Calculations on the Fe₂GeO₅ (011) surface (P1̄) (O-terminated, with O and Fe beneath) with r2SCAN+U yield a theoretical energy gap at the surface of 1.24 eV. Calculations on the Ca₅Sb₂As₂ (110) surface (Cmce) (terminated by a half layer of Ca, with Ca and Sb beneath) with r2SCAN+rVV10 yield a theoretical energy gap at the surface of 0.00 eV. With r²SCAN, we obtain for the PdZnF₆ (101̄1) surface (R3̄) (terminated by a half layer of Zn, with F beneath) a theoretical energy gap at the surface of 1.28 eV. Calculations on the HfCuTlS₃ (011) surface (Cmcm) (Cu-terminated, with S beneath) with r²SCAN yield a theoretical energy gap at the surface of 0.70 eV. With r²SCAN, we obtain for the Ru₂PtBa₆O₁₂Cl₂ (0001) surface (P3̄m1) (Cl-terminated, with Ba beneath) a theoretical energy gap at the surface of 1.39 eV. Calculations on the SrBa₂TeO₆ (201̄) surface (C2/m) (terminated by a half layer of Sr, with BaO₂ beneath) with r²SCAN yield a theoretical energy gap at the surface of 2.59 eV. Calculations on the (11-1) surface of petedunnite (CaZnSi2O6) (C2/c) (ending in CaO over SiO) with r²SCAN yield a theoretical energy gap at the surface of 4.42 eV. With r2SCAN+rVV10, we obtain for the CoC₄N₂H₄Cl₂ (021) surface (Cmmm) (terminated by 2 H, with C₂Cl beneath) a theoretical energy gap at the surface of 1.53 eV. With r2SCAN+rVV10, we obtain for the (10-11) surface of RbYTe2 (P63/mmc) (ending in half a plane of Y over Rb) a theoretical energy gap at the surface of 1.65 eV. With r²SCAN, we obtain for the BeNaAs (101̄0) surface (P6₃/mmc) (terminated by a half layer of Na, with BeAs beneath) a theoretical energy gap at the surface of 1.52 eV. With r2SCAN+rVV10, we obtain for the C₂H₅AgN₂O₅ (100) surface (P2₁/c) (terminated by H (out of CH₂), with H, H, C, N, O, CH (out of CH₂) and H beneath) a theoretical energy gap at the surface of 2.52 eV.